DFT results

AgTaTeO6 [P-31c], at a temperature of 600 K by DFT-r2SCAN → cubic anharmonic force as a percentage of the harmonic force at classical thermal displacements 20, 4ph percentage of the scattering rate of heat-carrying modes 24, wave-like tunneling share of κ_L in percent 31
Hg2Mo2O7 [P-1], at a temperature of 600 K by DFT-r2SCAN → cubic anharmonic force as a percentage of the harmonic force at classical thermal displacements 21, 4ph percentage of the scattering rate of heat-carrying modes 29, wave-like tunneling share of κ_L in percent 39
AuAlS2 [R-3m], at a temperature of 300 K by DFT-r2SCAN → cubic anharmonic force as a percentage of the harmonic force at classical thermal displacements 16, 4ph percentage of the scattering rate of heat-carrying modes 16, wave-like tunneling share of κ_L in percent 1
BaLa2MnSe5 [I4/mcm], at a temperature of 300 K by r²SCAN+rVV10 → cubic anharmonic force as a percentage of the harmonic force at classical thermal displacements 19, 4ph percentage of the scattering rate of heat-carrying modes 14, wave-like tunneling share of κ_L in percent 19
northupite (Na3Mg(CO3)2Cl), at a temperature of 300 K by DFT-r2SCAN → cubic anharmonic force as a percentage of the harmonic force at classical thermal displacements 14, wave-like tunneling share of κ_L in percent 41
CdZnSe2 [Pmn2_1], at a temperature of 300 K by r²SCAN+rVV10 → cubic anharmonic force as a percentage of the harmonic force at classical thermal displacements 22, 4ph percentage of the scattering rate of heat-carrying modes 21, wave-like tunneling share of κ_L in percent 2
K3SbSe3 [P213], at 300 K by r²SCAN+rVV10 → cubic anharmonic force as a percentage of the harmonic force at classical thermal displacements 27, 4ph percentage of the scattering rate of heat-carrying modes 10, wave-like tunneling share of κ_L in percent 31
ZnMnFe4O8 [F-43m], at a temperature of 600 K by r²SCAN+U → cubic anharmonic force as a percentage of the harmonic force at classical thermal displacements 24, 4ph percentage of the scattering rate of heat-carrying modes 9, wave-like tunneling share of κ_L in percent 8
Ge2O3F2 [P-1], at a temperature of 300 K by DFT-r2SCAN → cubic anharmonic force as a percentage of the harmonic force at classical thermal displacements 12, 4ph percentage of the scattering rate of heat-carrying modes 7, wave-like tunneling share of κ_L in percent 5
ZnIn2Te2Se2 [P1], at 300 K by r²SCAN+rVV10 → cubic anharmonic force as a percentage of the harmonic force at classical thermal displacements 20, 4ph percentage of the scattering rate of heat-carrying modes 9, wave-like tunneling share of κ_L in percent 1
cubic boron phosphide, at a temperature of 300 K by DFT-r2SCAN → cubic anharmonic force as a percentage of the harmonic force at classical thermal displacements 11, 4ph percentage of the scattering rate of heat-carrying modes 2, wave-like tunneling share of κ_L in percent 0.00
monoclinic Y2MoO6, at a temperature of 600 K by DFT-r2SCAN → cubic anharmonic force as a percentage of the harmonic force at classical thermal displacements 20, 4ph percentage of the scattering rate of heat-carrying modes 10, wave-like tunneling share of κ_L in percent 42
Mn2Co21B6 [Fm-3m], at a temperature of 300 K by DFT-r2SCAN → cubic anharmonic force as a percentage of the harmonic force at classical thermal displacements 17, 4ph percentage of the scattering rate of heat-carrying modes 5, wave-like tunneling share of κ_L in percent 8
B20 RhSn, at a temperature of 600 K by DFT-r2SCAN → cubic anharmonic force as a percentage of the harmonic force at classical thermal displacements 25, 4ph percentage of the scattering rate of heat-carrying modes 13, wave-like tunneling share of κ_L in percent 14
spinel Tm2MgSe4, at a temperature of 300 K by r²SCAN+rVV10 → cubic anharmonic force as a percentage of the harmonic force at classical thermal displacements 20, 4ph percentage of the scattering rate of heat-carrying modes 10, wave-like tunneling share of κ_L in percent 4
Ag3Mg2PtO6 [C2/m], at 300 K by DFT-r2SCAN → cubic anharmonic force as a percentage of the harmonic force at classical thermal displacements 16, 4ph percentage of the scattering rate of heat-carrying modes 19, wave-like tunneling share of κ_L in percent 1
In2AlN3 [Cmc2_1], at a temperature of 600 K by DFT-r2SCAN → cubic anharmonic force as a percentage of the harmonic force at classical thermal displacements 22, 4ph percentage of the scattering rate of heat-carrying modes 8, wave-like tunneling share of κ_L in percent 1
V3WSe8 [Cm], at a temperature of 300 K by r²SCAN+rVV10 → cubic anharmonic force as a percentage of the harmonic force at classical thermal displacements 14, 4ph percentage of the scattering rate of heat-carrying modes 3, wave-like tunneling share of κ_L in percent 1
MnRhTiS4 [Cm], at a temperature of 300 K by DFT-r2SCAN → cubic anharmonic force as a percentage of the harmonic force at classical thermal displacements 20, 4ph percentage of the scattering rate of heat-carrying modes 4, wave-like tunneling share of κ_L in percent 9
Ba4Mn3HfO12 [R-3m], at a temperature of 600 K by r²SCAN+U → cubic anharmonic force as a percentage of the harmonic force at classical thermal displacements 20, 4ph percentage of the scattering rate of heat-carrying modes 10, wave-like tunneling share of κ_L in percent 18
SrCa3O4 [Pm-3m], at a temperature of 300 K by DFT-r2SCAN → cubic anharmonic force as a percentage of the harmonic force at classical thermal displacements 14, 4ph percentage of the scattering rate of heat-carrying modes 9, wave-like tunneling share of κ_L in percent 3
GaSnO(BO3) [Pnma], at a temperature of 300 K by DFT-r2SCAN → cubic anharmonic force as a percentage of the harmonic force at classical thermal displacements 13, 4ph percentage of the scattering rate of heat-carrying modes 5, wave-like tunneling share of κ_L in percent 5
BaGd2S4 [Pnma], at a temperature of 300 K by r²SCAN+rVV10 → cubic anharmonic force as a percentage of the harmonic force at classical thermal displacements 18, 4ph percentage of the scattering rate of heat-carrying modes 5, wave-like tunneling share of κ_L in percent 5
BeGeN2 [Pna2_1], at a temperature of 300 K by DFT-r2SCAN → cubic anharmonic force as a percentage of the harmonic force at classical thermal displacements 12, 4ph percentage of the scattering rate of heat-carrying modes 1, wave-like tunneling share of κ_L in percent 0.00